Calculated properties

compound  space group  method  result
monoclinic SnSO4  P21/c, monoclinic  r2SCAN  electron effective mass at 4° from the normal to the ab plane 0.74 m0; me* at 4° from a 1.0 m0; electron effective mass along [010] 1.2 m0
monoclinic BiGa2AlO6  C2/c, monoclinic  r2SCAN  crystallographic density Dx 5.79 g cm⁻³
tetragonal Zr2TiSb  P4/mmm, tetragonal  r2SCAN  near-Fermi-level density of states (DOS, window half-width ≈ 0.2 eV) 0.995 states/eV per atom; mean Fermi velocity ⟨vF⟩ 3.398 10⁵ m/s; unscreened plasma energy averaged over polarisation directions 4.325 eV; intraband plasma frequency ωp (E ∥ ab) 4.332 eV; Drude ħω_p (c-axis component) 4.313 eV; (ρλ)_avg over directions 11.39 10⁻¹⁶ Ω m²
tetragonal Cd2GeSiAs4  I-4, tetragonal  strained cells' levels (r²SCAN, without spin-orbit coupling)  conduction-band deformation potential 7.5 eV